Computed values

| Formula | Space group | System | Functional | Result |
|---|---|---|---|---|
| GaBAs2 | R3m, #160 | - | PET-OMAD-S (machine-learned potential) | GH 53.45 GPa; modulus of elasticity (Hill average) 133.3 GPa; elastic stiffness coefficient c11 155.7 GPa; elastic stiffness coefficient c12 47.66 GPa; elastic stiffness coefficient c13 46.04 GPa; elastic stiffness coefficient c33 204.0 GPa |
| Cs2AgInCl6 double perovskite | Fm-3m | - | HSE | calculated band-gap energy 2.43 eV |
| LuCsO2 | P63/mmc, #194 | - | HSE | V/N 17.7 A^3/atom |
| AgCuSn2 | Pmm2 | on the lattice of AgCuAl2 | GGA-PBEsol | average nearest-neighbor distance 2.654 Å; ⟨d⟩ from the Sn site to its 12 NNs 2.758 Å |
| Ga3Ni4 | R-3, #148 | - | r²SCAN | magnetic moment per atom 0.00 μ_B/atom |
| CsCl3 | R-3m, #166 | - | r2SCAN+rVV10 | E_f -1.33 eV atom⁻¹ |
| MgK2I4 | P21, #4 | - | r2SCAN+rVV10 | ρ 3.43 g/cm3; E_coh per atom 2.81 eV atom⁻¹ |
| NbBO4 | I41/amd | temperature: 300, grain: 20 | r²SCAN | lattice contribution to the thermal conductivity at 300 K, maximized over direction (Boltzmann equation, r2SCAN functional) 45.97 W/m-K; worst-direction phonon thermal conductivity kph at 300 K (Boltzmann transport, r2SCAN) 34.55 W/m-K; κph anisotropy ratio (max/min, 300 K, r2SCAN-BTE) 1.33; direction-averaged phonon thermal conductivity of the isotopically pure crystal at 300 K from the Boltzmann transport equation with r2SCAN 38.53 W/m-K; ⟨Γ/ω⟩ (phonon BTE, r2SCAN, 300 K) 0.7 %; proportion of κL due to wave-like phonon tunnelling at 300 K (Boltzmann equation, r2SCAN) 1 % |
| Ba2CrB2O6 | C2/m, #12 | - | r2SCAN+U | largest atom-resolved magnetic moment 3.03 μ_B; saturation magnetisation μ_0M_s 0.00 T; energy gain of the FM state over the most stable alternative spin configuration -3 meV per magnetic atom |
| OsC2O2I3 | Cm, #8 | - | r2SCAN+rVV10 | ρ 4.57 g/cm3; signed distance to the hull of all other phases (positive above) 37 meV atom⁻¹; E_coh per atom 4.74 eV atom⁻¹ |
| Ti2Ba3GeO9 | C2, #5 | - | r²SCAN | E_f -3.06 eV atom⁻¹ |
| AgLuSe2 | P-421m, #113 | - | r²SCAN | calculated band-gap energy 1.42 eV |